Calculated properties

According to DFT (r2SCAN), monoclinic W₂Hf₂C₃ (No. 12) has a ρ_calc of 14.27 g cm⁻³, an average nearest-neighbor distance ⟨d_NN⟩ of 2.140 Å, a length of lattice vector a of 10.72 Å, a unit-cell parameter b of 3.166 Å, a length of lattice vector c of 5.420 Å and a cell angle beta (conventional cell) of 105.7 deg. At the DFT (r2SCAN) level, hexagonal Mo₄GaAlC₂ (No. 187) shows an optical reflectivity R at 450 nm of 41 %, an optical reflectivity R at 550 nm of 44 %, an optical reflectivity R at 633 nm of 60 % and an optical reflectivity R at 650 nm of 62 %. At the r²SCAN+rVV10 level, orthorhombic KCuPaSe₃ (No. 63) shows an electron density-of-states effective mass of 8.5 m0, a N_c at 300 K of 6.2e+20 cm⁻³, a gap to the next-higher conduction band in the same spin channel of 0.00 eV, a density of states effective mass of holes of 24 m0, an effective valence band density of states (300 K) of 2.9e+21 cm⁻³ and a valence-band separation E_v1 − E_v2 within the VBM spin channel of 0.00 eV. According to r²SCAN+rVV10, triclinic C₁₃H₈BrNO₃S (No. 2) has an electric field gradient V_zz at N of -2.46 ×10²¹ V/m², an asymmetry parameter of the electric field gradient at N of 0.12, an unsigned quadrupole coupling constant (QCC) of N of 1.21 MHz, a max. NQR freq. (N) of 0.946 MHz, an electric field gradient V_zz at S of 15.8 ×10²¹ V/m² and an asymmetry parameter of the electric field gradient at S of 0.53.